DFT results

La₆AsSe₂S₃ (C2/m, monoclinic) by r2SCAN+rVV10 -> unscreened Drude plasma energy 3.72 eV, lowest principal unscreened plasma frequency 3.22 eV, first (lowest) plasmon energy 1.95 eV, above-plasmon transparency window width 0.00 eV, −ε1/ε2 at 633 nm 0.07, solar absorptance of an opaque sample 47 %
TiV₂C₂ (Immm, orthorhombic) by r2SCAN -> unscreened Drude plasma energy 3.68 eV, lowest principal unscreened plasma frequency 2.35 eV, first (lowest) plasmon energy 12.72 eV, solar absorptance of an opaque sample 46 %, luminous transmittance T_lum for a 10 nm thin film 22 %, width of the photon-energy range with hyperbolic dispersion 0.00 eV
CaRh₄Bi₁₂ (Im3̄, cubic) by r2SCAN+rVV10 -> unscreened Drude plasma energy 2.32 eV, first (lowest) plasmon energy 14.56 eV, −ε1/ε2 at 633 nm 0.03, solar absorptance of an opaque sample 39 %, luminous transmittance T_lum for a 10 nm thin film 15 %, mean imaginary part of the interband dielectric function from 800 to 2500 nm 40
BaLaSn (I4/mmm, tetragonal) by r2SCAN -> unscreened Drude plasma energy 2.01 eV, lowest principal unscreened plasma frequency 0.41 eV, first (lowest) plasmon energy 9.88 eV, solar absorptance of an opaque sample 55 %, luminous transmittance T_lum for a 10 nm thin film 34 %, width of the photon-energy range with hyperbolic dispersion 0.00 eV
La2Zn7In (P-4m2) by r2SCAN -> unscreened Drude plasma energy 4.63 eV, lowest principal unscreened plasma frequency 3.91 eV, first (lowest) plasmon energy 12.43 eV, −ε1/ε2 at 633 nm 0.11, solar absorptance of an opaque sample 38 %, luminous transmittance T_lum for a 10 nm thin film 25 %
Ba8IrPt2Au (Cmmm) by r2SCAN -> unscreened Drude plasma energy 1.71 eV, lowest principal unscreened plasma frequency 1.58 eV, first (lowest) plasmon energy 6.91 eV, −ε1/ε2 at 633 nm 0.40, solar absorptance of an opaque sample 53 %, luminous transmittance T_lum for a 10 nm thin film 51 %
Hf₄InN (P2/m, monoclinic) by r2SCAN -> unscreened Drude plasma energy 2.24 eV, lowest principal unscreened plasma frequency 1.77 eV, first (lowest) plasmon energy 16.43 eV, solar absorptance of an opaque sample 45 %, luminous transmittance T_lum for a 10 nm thin film 25 %, width of the photon-energy range with hyperbolic dispersion 0.00 eV
Hf₂Pd₄ZnAl (P3̄m1, trigonal) by r2SCAN -> unscreened Drude plasma energy 4.80 eV, lowest principal unscreened plasma frequency 4.08 eV, first (lowest) plasmon energy 13.45 eV, −ε1/ε2 at 633 nm 0.10, solar absorptance of an opaque sample 45 %, luminous transmittance T_lum for a 10 nm thin film 46 %
Rh4InGa3 (I4/mmm) by r2SCAN -> unscreened Drude plasma energy 5.22 eV, lowest principal unscreened plasma frequency 4.82 eV, first (lowest) plasmon energy 18.07 eV, solar absorptance of an opaque sample 46 %, luminous transmittance T_lum for a 10 nm thin film 29 %, width of the photon-energy range with hyperbolic dispersion 0.00 eV
Y₂CrGaC (P4/mmm, tetragonal) by r2SCAN -> unscreened Drude plasma energy 2.64 eV, lowest principal unscreened plasma frequency 2.20 eV, first (lowest) plasmon energy 14.39 eV, solar absorptance of an opaque sample 51 %, luminous transmittance T_lum for a 10 nm thin film 25 %, width of the photon-energy range with hyperbolic dispersion 0.00 eV
Sc₃RhIn₃Ge₂ (P6̄2m, hexagonal) by r2SCAN -> unscreened Drude plasma energy 2.78 eV, lowest principal unscreened plasma frequency 2.71 eV, first (lowest) plasmon energy 14.24 eV, solar absorptance of an opaque sample 50 %, luminous transmittance T_lum for a 10 nm thin film 20 %, width of the photon-energy range with hyperbolic dispersion 0.00 eV
TiNiPdZn (I4̄m2, tetragonal) by r2SCAN -> unscreened Drude plasma energy 1.93 eV, lowest principal unscreened plasma frequency 1.83 eV, first (lowest) plasmon energy 13.27 eV, solar absorptance of an opaque sample 44 %, luminous transmittance T_lum for a 10 nm thin film 16 %, width of the photon-energy range with hyperbolic dispersion 0.00 eV